DFT results

1. Ba1 S1 Se2 Zr1 (#123): r2SCAN+rVV10 shifted to the HSE06 gap ordinary-ray index of refraction at a wavelength of 589 nm 3.43, refractive index along the c axis at 589 nm 3.25
2. Cr3 Sc2 Si4 (#92), (110) slab, Sc4CrSi4-terminated, with 2 Si beneath: r²SCAN WF 4.1 eV
3. wurtzite-stannite Cu2CdSiS4: r2SCAN with spin–orbit coupling σ/τ at zero doping and T = 900 K 0.00098 ×10¹⁸ per Ω m s
4. orthorhombic Ag3Sn(100)/β-DyH2(110) interface: r2SCAN+rVV10 work of separation 1.42 J/m^2, shortest distance across the interface 2.37 angstrom, contact potential 2.79 eV
5. Pm-3m NdZn(110) on Pn-3m Cu2O(110): r2SCAN+rVV10 with HSE06 band edges (remark: this method failed a lab check: a barrier's change between two metals on one substrate; 4f levels left out) n-type Schottky barrier height 0.77 eV, p-type Schottky barrier height 1.18 eV
6. LiGaI4 (P21/c): r2SCAN+rVV10 EFG tensor eigenvalue Vzz for Li 0.036 ×10²¹ V/m², EFG asymmetry (Li) 0.47, magnitude of the Li quadrupole coupling constant 0.035 MHz, maximum lithium nuclear quadrupole resonance (NQR) frequency 0.018 MHz, EFG tensor eigenvalue Vzz for Ga 2.02 ×10²¹ V/m², EFG asymmetry (Ga) 0.98
7. fluorite-type PtSn2 (Fm-3m), (100) surface, ending in half a plane of Pt over 2 Sn: r²SCAN WF 4.7 eV
8. BaCdBe2Cl8 (R-3): r²SCAN formation energy relative to the convex hull 22 meV per atom, cohesive energy of the solid 3.65 eV/atom, theoretical density 3.33 g/cm^3
9. RbBaCoH6 (F-43m): HSE calculated minimum direct band gap 4.30 eV, calculated band gap with SOC 4.19 eV
10. monazite-type CeAsO4: r2SCAN+U magnetisation μ0M 0.14 T
11. O9 Si3 Sn1 Sr1 (#188), (0001) slab, terminated by a half layer of SrSn, with 3 O beneath, from the bulk band edges: HSE E_vac − E_VBM 7.5 eV
12. Rb3Bi3ZrS8 (R-3m): r2SCAN+rVV10 dNN(Zr–S) 2.61 angstrom, dNN(Bi–S) 2.81 angstrom, dNN(Rb–S) 3.27 angstrom
13. B3 Ca4 O10 Y1 (#8), T/K = 300: r²SCAN cubic anharmonic force as a percentage of the harmonic force at classical thermal displacements 14
14. Nb2C (P-3m1), neutral C vacancy, C-rich: r²SCAN formation energy E_f 3.2 eV
15. Al1 N5 Si3 (#33): r²SCAN theoretical density 3.14 g/cm^3, cohesive energy of the solid 5.92 eV/atom
16. La2 Mn1 S5 Sc1 (#36): r²SCAN C11 135 GPa, C12 47.8 GPa, C13 61.3 GPa, C22 108 GPa, C23 51.6 GPa, C33 109 GPa
17. S6 Sc1 Y3 (#11): r²SCAN C44 35.1 GPa, C55 42.3 GPa, C66 32.3 GPa, C15 -0.3 GPa, C25 -0.8 GPa, C35 -6.4 GPa
18. Al2 Ga1 Y6 (#71), (101) slab, Al-terminated, with 2 Y beneath: r²SCAN WF 3.3 eV
19. H1 Pd3 Tl1 (#221): r²SCAN EFG tensor eigenvalue Vzz for Pd -4.52 ×10²¹ V/m², EFG asymmetry (Pd) 0.00, magnitude of the Pd quadrupole coupling constant 72.1 MHz, maximum palladium nuclear quadrupole resonance (NQR) frequency 21.6 MHz, EFG tensor eigenvalue Vzz for Tl 0.00 ×10²¹ V/m², EFG tensor eigenvalue Vzz for H 0.00 ×10²¹ V/m²
20. Au7 Pd3 (#12): derived from r2SCAN and from the RPA on formation and cohesion (on r2SCAN's orbitals) absolute deviation of the functional's formation energy E_f from the RPA value 0.006 eV/atom
21. Bi3 O7 Ta1 (#2), antisite Ta on the Bi sublattice (Ta_Bi), 2i site at (0.49, 0.01, 0.76): r2SCAN with HSE06 band edges number of unpaired electrons per defect of charge +2 0.00, number of unpaired electrons per defect of charge +1 1
22. Pa1 Rb4 S12 U3 (#229): r2SCAN+rVV10 largest sphere-integrated spin magnetic moment 1.19 Bohr magnetons
23. Cu1 Ga1 Te4 Zn2 (#121): an optimally tuned hybrid (PBE-based) tuned percentage of short-range HF exchange 29.7 %, ⟨r²⟩ − ⟨r⟩² of the Wannier function used for tuning 8.36 Å²
24. TbFe3(BO3)4 (R32): r2SCAN+U valence-band hole effective mass within the ab plane 3.2 m₀, c-axis hole mass mh,c 4.6 m₀
25. C1 La1 Ni1 (#131), (102) slab, spin-unpolarized: r²SCAN WF 2.8 eV
26. La2ZnIn (P4/mmm): r²SCAN C11 68.7 GPa, C12 37.4 GPa, C13 40.7 GPa, C33 64.1 GPa, C44 38.1 GPa, C66 29.4 GPa
27. PdAg4Zn5 (P4/mmm): r²SCAN modulus of rigidity 24.6 GPa, E 68.9 GPa, Poisson's ratio (μ) 0.40, theoretical density 9.45 g/cm^3, bulk modulus (K) 115 GPa, A^U 18
28. HfTaMo2 (P4/mmm): r²SCAN ωp 7.25 eV, rms band velocity at the Fermi level 5.30 ×10⁵ m/s, ρ0 × λ 5.55 ×10⁻¹⁶ Ω m², minimum plasma energy ħω_p 7.15 eV, largest principal plasma frequency 7.30 eV, product of resistivity and electron mean free path along the most favourable axis 5.41 ×10⁻¹⁶ Ω m²
29. F3 In2 (#12): r²SCAN total magnetic moment per atom 0.0 μB per atom
30. Ba1 H2 O4 Sn2 (#11), (100) slab, O-terminated, with H beneath, from the bulk band edges: HSE E_vac − E_VBM 5.7 eV
31. Ga1 Mn1 Y1 (#62): r²SCAN EFG tensor eigenvalue Vzz for Y -2.64 ×10²¹ V/m², EFG asymmetry (Y) 0.96, EFG tensor eigenvalue Vzz for Mn 1.58 ×10²¹ V/m², EFG asymmetry (Mn) 0.29, magnitude of the Mn quadrupole coupling constant 12.6 MHz, maximum manganese nuclear quadrupole resonance (NQR) frequency 3.72 MHz
32. LiCeSnBr6 (P-31c): r2SCAN+U total magnetic moment per atom 0.1 μB per atom